We ran r2SCAN+rVV10 on C15H16N2O4S (No. 2) and found that its E_above_hull is 203 meV per atom, its cohesive energy Ec is 4.90 eV atom⁻¹ and its ρ is 1.47 g/cc. We ran r2SCAN+rVV10 on C9H9Br3N2O3 (No. 2) and found that its C24 is 5.7 GPa, its C25 is 1.7 GPa, its C26 is 7.4 GPa, its C34 is -0.9 GPa, its C35 is -0.7 GPa and its C36 is -4.0 GPa. When Ti8Fe2InGa5 (No. 139) is calculated with PET-OMat-S (machine-learned potential), the softest optical mode frequency at q = 0 (negative if unstable) is 60.66 1/cm. We ran DD-r2SCANH on Li2CaO2 (No. 194) and found that its Eg^dir − Eg (DD-r2SCANH) is 0.14 eV. We ran r2SCAN+rVV10 on Zr2CO (R-3m) (at 4 GPa) and found that its basal-plane resistivity scaling figure of merit (ρ0λ) is 9.106 10⁻¹⁶ Ω m² and its out-of-plane (c-axis) ρλ product is 26.84 10⁻¹⁶ Ω m². We ran PET-MAD-S 1.6 (machine-learned potential) on Mg2Zn2S3Te (No. 156) (pressure: 6 GPa) and found that its softest optical mode frequency at q = 0 (negative if unstable) is 27.94 1/cm. We ran r2SCAN with HSE06 band edges on a nitrogen interstitial (N_i) in anosovite-type tritantalum pentanitride and found that its no. of unpaired electrons for defect charge +1 is 0.00, its no. of unpaired electrons for defect charge 0 is 1, its no. of unpaired electrons for defect charge -1 is 0.00 and its no. of unpaired electrons for defect charge -3 is 0.00. We ran DFT (r2SCAN) on La3NiN (Pnma) and found that its g(EF) is 0.75 per eV per atom. When a random solid solution of Al0.75In1.25O3 (No. 167) is calculated with hybrid DFT (HSE06), the calculated band gap with SOC is 3.57 eV. When TiNi5Al2 (No. 139) is calculated with DFT (r2SCAN), the PDOS(EF) of titanium 3d orbitals per eV per atom of Ti is 0.36, the PDOS(EF) of nickel 3d orbitals per eV per atom of Ni is 0.30 and the PDOS(EF) of aluminum 3p orbitals per eV per atom of Al is 0.24. When Sr3RuFe2O9 (No. 164) (ε_biax = +1% in the (11-20) plane, all other strains zero) is calculated with PET-OMat-S (machine-learned potential), the E_strain is 2.287 meV per atom and the mean in-plane stress (negative in compression) is 2.887 GPa. We ran r2SCAN with HSE06 band edges on arsenic substituting for phosphorus (AsP) in Ag3P11 (No. 8) (2a site (0.81, 0, 0.04), most favorable growth conditions for the defect) and found that its formation energy (EF = Eg/2) is 0.03 eV. When TaNi (No. 166) is calculated with DFT (r2SCAN), the bulk modulus K is 230 GPa. We ran r2SCAN+rVV10 on KTl2Sb (No. 63) and found that its g(EF) is 0.19 per eV per atom. When ZrNb2N2 (No. 166) is calculated with DFT (r2SCAN), the G is 75 GPa and the modulus of elasticity is 205 GPa. When Ta3MoZn2C2 (No. 156) is calculated with MACE-MPA-0 (machine-learned potential), the Hill shear modulus is 92.53 GPa, the Young's modulus (Voigt–Reuss–Hill average) is 237.7 GPa, the single-crystal elastic constant C11 is 319.2 GPa, the single-crystal elastic constant C12 is 133.8 GPa, the single-crystal elastic constant C13 is 127.6 GPa and the single-crystal elastic constant C33 is 249.6 GPa. We ran r2SCAN+rVV10 on KIn3Br4 (No. 13) and found that its Vzz at the K nucleus is -1.03 ×10²¹ V/m², its asymmetry parameter η of the K EFG tensor is 0.34, its magnitude of the K quadrupole coupling constant is 1.50 MHz and its highest pure quadrupole resonance frequency of potassium is 0.763 MHz. We ran DFT (r2SCAN) on HfAuZn2 (No. 63) and found that its asymmetry parameter η of the Hf EFG tensor is 0.98, its Vzz at the Zn nucleus is 1.53 ×10²¹ V/m² and its asymmetry parameter η of the Zn EFG tensor is 0.18. When Rh(001) on MgSiN2(010) (β-NaFeO2 structure) is calculated with r2SCAN+rVV10 with HSE06 band edges, the n-SBH is 3.24 eV. When L12 FePd3 (No. 221) (ε_biax = +4.5% in the (110) plane, all other strains zero) is calculated with MEAM (force field), the softest optical mode frequency at q = 0 (negative if unstable) is 88.64 1/cm. When K4NpO5 (No. 2) is calculated with DFT (r2SCAN), the E_above_hull is 0.0 meV per atom, the cohesive energy Ec is 4.57 eV atom⁻¹, the ρ is 4.43 g/cc and the formation energy per atom including spin-orbit coupling is -2.400 eV atom⁻¹. We ran DFT (r2SCAN) on SnF4 (I41/a) and found that its tin phonon band centre is 206 1/cm and its fluorine phonon band centre is 345 1/cm. We ran DFT-PBEsol on Be2PN3 (No. 36) (remark: without LO-TO splitting) and found that its ω_max(Γ) is 1012 1/cm. When Ga2AsP(100) [zincblende (110)]/SrMg2Bi2(10-11) is calculated with r2SCAN+rVV10, the work of separation (WoS) is 0.61 J/m^2, the shortest distance across the interface is 2.47 Å and the interfacial dipole shift is 1.06 eV. We ran DFT (r2SCAN) on Y2CuAl3 (No. 8) and found that its G is 57 GPa and its modulus of elasticity is 138 GPa. When SrMn2Si2 (No. 139) is calculated with DFT (r2SCAN), the PDOS(EF) of strontium 4d orbitals per eV per atom of Sr is 0.15, the PDOS(EF) of manganese 3d orbitals per eV per atom of Mn is 0.32 and the PDOS(EF) of silicon 3p orbitals per eV per atom of Si is 0.12. We ran r2SCAN with HSE06 band edges on Cl on O's site in Ba(NO3)Cl (Pnma) (site 8d at 0.07 0.55 0.35) (remark: further charges may be stable) and found that its no. of unpaired electrons for defect charge +1 is 0.00, its no. of unpaired electrons for defect charge 0 is 1 and its no. of unpaired electrons for defect charge -1 is 0.00. When a neutral antimony-site vacancy (VSb) in SnSb2Te4 (No. 166) (μ_Sb at the Sb-rich limit) is calculated with r2SCAN+rVV10, the E_f (unrelaxed) is 0.90 eV. When C12H2F8N2 (No. 14) is calculated with r2SCAN+rVV10, the m*_DOS (electrons) is 1.7 m_e, the CB effective density of states at 300 K is 5.6e+19 per cm³, the energy of the next conduction band above the lowest one is 0.20 eV, the hole effective mass mp* is 20 m_e, the DOS effective mass m*_DOS (holes) is 23 m_e and the effective density of states in the valence band at 300 K is 2.8e+21 per cm³. We ran DFT-PBEsol on KNbI5Cl (No. 1) and found that its E_form is -0.99 eV atom⁻¹. We ran r2SCAN+rVV10 on B3AsSe2 (No. 160) and found that its ρ is 4.74 g/cc, its energy relative to competing phases is 55 meV per atom and its cohesive energy Ec is 4.71 eV atom⁻¹. We ran DFT (r2SCAN) on In2Se5 (No. 9) and found that its binding energy Eb of the Frohlich hole polaron is 36 meV and its electron Fröhlich polaron binding energy is 14 meV.